According to DFT-PBE, PdNiGe₂ (#26) has a unit cell volume of 121.2 Å³ and a number of formula units Z of 2.
At the DFT-PBE level, LiAgGa2Si2 (P-3m1) shows a unit cell volume (Z = 1) of 107.3 Å³.
According to DFT-PBEsol, Sc6Ga2BC (Fm-3m) has a cell volume (40 atoms) of 728.8 Å³ and a volume per atom of 18.22 Å³.
At the DFT (r2SCAN) level, TaGeSi (#153) shows a cell volume (9 atoms) of 136.9 Å³ and a volume per atom of 15.21 Å³.
At the DFT (r2SCAN) level, RuOsAl₂ (#225) shows a volume of the unit cell of 213.9 Å³ and a number of formula units Z of 4.
According to DFT (r2SCAN), Mg₆Pd₅As (#71) has a volume of the unit cell of 388.3 Å³ and a number of formula units Z of 2.
According to r2SCAN+rVV10, In₃B₅N₅As₃ (#156) has a cell volume of 205.6 Å³ and a number of formula units Z of 1.
According to PET-OMAD-S (machine-learned potential), Ca₂Pd₂Mg (#71) has a volume of the conventional unit cell (Z = 2) of 220.4 Å³.
According to DFT (r2SCAN), Ti₆Nb₂MoNi₃ (#65) has a cell volume V of 361.5 Å³ and a number of formula units Z of 2.
At the DFT-PBEsol level, β-tin nitride (#176) shows a unit cell volume (14 atoms) of 231.9 Å³.
At the DFT-PBE level, B2 PdCu (#221) shows a volume of the unit cell (2 atoms) of 27.33 Å³ and a volume per atom of 13.66 Å³.
At the r2SCAN+D3(BJ) level, ZrHf₂SSe₅ (#156) shows a unit-cell volume (9 atoms) of 223.4 Å³.
According to PET-OMat-S+D3(BJ) (machine-learned potential), ZnGeCSe (I212121) has a unit-cell volume of 268.5 Å³ and a number of formula units Z of 4.
At the r2SCAN+rVV10 level, olivine-type Ca₂GeS₄ shows a unit cell volume of 700.8 Å³ and a number of atoms in the cell of 28.
According to DFT (r2SCAN), Mn₃B₄ (#71) has a unit cell volume (14 atoms) of 114.1 Å³.
At the DFT (r2SCAN) level, SiSn (P3m1) shows a conventional cell volume of 217.3 Å³, a number of atoms in the cell of 8 and a volume per atom of 27.16 Å³.
At the DFT (r2SCAN) level, NiRhBi₂ (#164) shows a unit cell volume of 80.64 Å³ and a number of atoms in the cell of 4.
At the PBE0 level, Cs₃YI₆ (#14) shows a cell volume V (20 atoms) of 1100 Å³.
At the DFT (r2SCAN) level, Sr4N2HBr (R-3m) shows a conventional cell volume (hexagonal axes, Z = 3) of 533.2 Å³ and a volume per atom of 22.22 Å³.
At the PET-MAD-S 1.6+D3(BJ) (machine-learned potential) level, ordered CsPbBr₀.₅Cl₂.₅ (#139) shows a conventional cell volume (20 atoms) of 735.3 Å³ and a volume per atom of 36.77 Å³.
At the r2SCAN+U level, serrabrancaite (MnPO₄·H₂O) shows a volume of the conventional unit cell of 356.4 Å³ and a number of atoms in the cell of 36.
According to DFT (r2SCAN), LaCuPO (#129) has a conventional cell volume (Z = 2) of 136.6 Å³.
According to DFT-PBEsol, AgPd₅Cd₂ (#139) has a unit cell volume of 252.3 Å³, a number of atoms in the cell of 16 and a volume per atom of 15.77 Å³.
At the rev-vdW-DF2 level, silver gallium telluride (#122) shows a conventional cell volume (Z = 4) of 493.3 Å³.